First-principles data

When Sc6Zn2CN (Fm-3m, #225) is calculated with r2SCAN meta-GGA, the energy above hull (E_hull) is 13 meV/atom, the cohesive energy is 4.76 eV per atom, the N(E_F) is 0.77 per eV per atom, the bare Sommerfeld coefficient is 18.1 mJ/(mol K²) and the calculated density is 4.04 g cm⁻³.

When hafnium tritelluride (HfTe3) (P21/m, #11) is calculated with r²SCAN+rVV10, the energy above hull (E_hull) is 13 meV/atom, the cohesive energy is 4.28 eV per atom, the N(E_F) is 0.30 per eV per atom, the bare Sommerfeld coefficient is 2.88 mJ/(mol K²), the calculated density is 8.00 g cm⁻³ and the DFT+SOC formation energy is -0.724 eV per atom.